Crystal	Space group	Method	Slope of ln(magnetic moment) vs. ln(volume)	Bulk modulus B [GPa]
Zr2TiTe4	C2/m	r2SCAN+rVV10	1.90	57.5
TaFe5Pt6	Cmmm	r²SCAN	0.50	224
GaCr3	Pm-3n, no. 223	r²SCAN	0.99	91.9
Y2Cu2Al	Immm	r²SCAN	1.35	82.8